Calculations on Mn3Ga [#194] with LDA (remark: not the ground state) yield a total magnetic moment of 2.34 μB/formula unit.
Calculations on CeYRh4 [F-43m] with r2SCAN yield a total magnetic moment of 0.00 μB/formula unit.
With r²SCAN+rVV10, we obtain for RhCo3Ag2 [#38] (remark: another spin order may be lower) a total magnetic moment of 6.76 μB/formula unit.
With r²SCAN+U, we obtain for zincblende lithium fluoride a total magnetic moment of 0.00 μB/formula unit.
With r²SCAN+rVV10, we obtain for K3Ag3F13 [#1] (remark: the magnetic order is undecided) a total magnetic moment of 1.00 μB/formula unit.
Calculations on KReF6 [#166] with PBEsol yield a total magnetic moment of 2.0 μB/formula unit.
Calculations on AsCl7 [#160] with PBE+D3 yield a total magnetic moment of 0.00 μB/formula unit.
Calculations on Sc2TiGaO [#123] with LDA+U+SOC (remark: another spin order may be lower) yield a total magnetic moment of 0.86 μB/formula unit.
Calculations on V3Se4Te2 [#187] with mTASK (remark: another spin order may be lower) yield a total magnetic moment of 3.23 μB/formula unit.
With HSE06, we obtain for NaFeAs2O7 [#14] a total magnetic moment of 0.00 μB/formula unit.
Calculations on GeSb2I2 [#166] with r²SCAN+rVV10 yield a total magnetic moment of 0.00 μB/formula unit.
With rev-vdW-DF2, we obtain for NiFeSe2 [#115] (remark: not the ground state) a total magnetic moment of 1.44 μB/formula unit.